DFT results

crystal; symmetry; theory; result
InTe2O5F; C2221, orthorhombic; r²SCAN; "C11 65.5 GPa; C12 18.4 GPa; C13 16.0 GPa; C22 114 GPa; C23 21.0 GPa; C33 101 GPa"
KGdSiS4; P21, monoclinic; r2SCAN+rVV10; "C11 76.9 GPa; C12 16.2 GPa; C13 14.9 GPa; C22 70.9 GPa; C23 10.5 GPa; C33 45.3 GPa"
Sr2PdGaN; P21/m, monoclinic; r²SCAN; "C44 19.7 GPa; C55 26.0 GPa; C66 15.6 GPa; C15 -5.9 GPa; C25 0.0 GPa; C35 11.1 GPa"
sulvanite Cu3NbSe4; -; r²SCAN; "C11 82.6 GPa; C12 16.2 GPa; C44 20.5 GPa"